Simulation summary

Crystal & Symmetry & Theory & Result \\
\hline
ThTc2 & P63/mmc & r²SCAN & distance to the convex hull 0.0 meV/atom; atomization energy per atom 6.28 eV/atom; electronic density of states at the Fermi level N(E$_{F}$) 0.74 per eV per atom; unrenormalized Sommerfeld coefficient γ$_{0}$ 5.19 mJ/(mol K²); ρ$_{calc}$ 12.26 g/cm3; ΔE$_{f}$ with SOC -0.145 eV/atom \\
rhombohedral Pb$_{3}$CdRu$_{4}$O$_{14}$ & R$\bar{3}$m, no. 166 & r2SCAN, quasi-harmonic to first order, at constant pressure, with the electrons' part, if any & heat capacity at constant pressure at 300 K (r2SCAN) 455 J/(mol K) \\
orthorhombic Li$_{4}$TaN$_{3}$ & Ibca, no. 73 & r²SCAN & C$_{V}$ at 50 K 12.0 J/(mol K); C$_{V}$ at 100 K 39.2 J/(mol K); C$_{V}$ at 200 K 102.4 J/(mol K); C$_{V}$ at 298 K 140.8 J/(mol K); C$_{V}$ at 600 K 180.8 J/(mol K); C$_{V}$ at 1000 K 192.0 J/(mol K) \\
orthorhombic Ta$_{3}$W & Immm, no. 71 & r²SCAN & C$_{V}$ at 50 K 33.2 J/(mol K); C$_{V}$ at 100 K 72.4 J/(mol K); C$_{V}$ at 200 K 91.6 J/(mol K); C$_{V}$ at 298 K 96.0 J/(mol K); C$_{V}$ at 600 K 98.8 J/(mol K); C$_{V}$ at 1000 K 99.6 J/(mol K) \\
monoclinic ordered CuAsSe$_{0.5}$S$_{0.5}$ & Pc, no. 7 & PBEsol+DMFT & γ$_{el}$ 2.475 mJ/(mol K²) \\
hexagonal BaMnSe$_{3}$ & P6$_{3}$/mmc, no. 194 & r2SCAN+rVV10 & distance to the convex hull 29 meV/atom; atomization energy per atom 4.11 eV/atom; electronic density of states at the Fermi level N(E$_{F}$) 0.08 per eV per atom; unrenormalized Sommerfeld coefficient γ$_{0}$ 0.90 mJ/(mol K²); ρ$_{calc}$ 5.70 g/cm3 \\
tetragonal Ta$_{2}$NbW & P4/mmm, no. 123 & r²SCAN & distance to the convex hull 20 meV/atom; atomization energy per atom 7.62 eV/atom; electronic density of states at the Fermi level N(E$_{F}$) 1.04 per eV per atom; unrenormalized Sommerfeld coefficient γ$_{0}$ 9.84 mJ/(mol K²); ρ$_{calc}$ 15.27 g/cm3; ΔE$_{f}$ with SOC -0.037 eV/atom \\
cubic Yb$_{4}$Rh$_{7}$Ge$_{6}$ & Im$\bar{3}$m, no. 229 & r²SCAN & distance to the convex hull 12 meV/atom; atomization energy per atom 4.97 eV/atom; electronic density of states at the Fermi level N(E$_{F}$) 1.19 per eV per atom; unrenormalized Sommerfeld coefficient γ$_{0}$ 47.9 mJ/(mol K²); ρ$_{calc}$ 10.64 g/cm3; ΔE$_{f}$ with SOC -0.904 eV/atom \\
tetragonal MgCo$_{2}$P$_{2}$ & I4/mmm, no. 139 & PBEsol+DMFT & γ$_{el}$ 6.230 mJ/(mol K²) \\
tetragonal ordered La$_{2}$Mg$_{0.5}$Zn$_{0.5}$ & P4/mmm, no. 123 & r²SCAN & distance to the convex hull 6 meV/atom; atomization energy per atom 3.31 eV/atom; electronic density of states at the Fermi level N(E$_{F}$) 0.66 per eV per atom; unrenormalized Sommerfeld coefficient γ$_{0}$ 4.65 mJ/(mol K²); ρ$_{calc}$ 5.58 g/cm3 \\
orthorhombic YMg$_{7}$Ag$_{5}$ & Imm2, no. 44 & r²SCAN & distance to the convex hull 36 meV/atom; atomization energy per atom 2.51 eV/atom; electronic density of states at the Fermi level N(E$_{F}$) 0.48 per eV per atom; unrenormalized Sommerfeld coefficient γ$_{0}$ 14.7 mJ/(mol K²); ρ$_{calc}$ 5.05 g/cm3 \\
Ba2ZrNbO6 & P4/mmm & PBEsol+DMFT & γ$_{el}$ 11.28 mJ/(mol K²) \\